According to SG4, TiAu4Zn3 (space group I41/amd) has a volume of the conventional unit cell (32 atoms) of 500.6 Å³. According to LDA, ReRb2CsO4 (space group I-4, tetragonal) has a unit cell volume (16 atoms) of 325.1 Å³ and a volume per atom of 20.32 Å³. At the PBEsol level, Pd3Rh2 (space group R-3m, rhombohedral) shows a volume of the unit cell (hexagonal axes) of 211.8 Å³, a number of atoms in the cell of 15 and a volume per atom of 14.12 Å³. At the optPBE-vdW level, TiZr2S2Se4 (space group C2/m, monoclinic) shows a volume of the conventional unit cell of 440.9 Å³ and a number of atoms in the cell of 18.